YMgRuH6 [F-43m, No. 216]
functional: r2SCAN meta-GGA
total magnetic moment per formula unit: 0.00 μB

Nd2Fe17N3 [R-3m]
functional: r2SCAN meta-GGA
remark: 4f moments left out
total spin moment: 44.79 μB per formula unit

TlSnF5 [P4/m, No. 83]
functional: r2SCAN+rVV10
magnetic moment: 0.00 μB per formula unit

FePd [Pm-3m, No. 221]
functional: DFT (PBEsol)
remark: not the ground state
total spin moment: 3.37 μB per formula unit

CoPd5 [P-62m, No. 189]
functional: r2SCAN meta-GGA
net magnetic moment: 3.87 μB/formula unit

C15 NbCr2
functional: optB86b-vdW
total spin moment per formula unit: 0.00 μB

ZnCr2ZrSe6 [Cm, No. 8]
functional: r2SCAN+rVV10
magnetic moment: 0.00 μB/formula unit

NiGeO3 [R-3, No. 148]
functional: r2SCAN+U+rVV10
magnetic moment: 0.00 μB per formula unit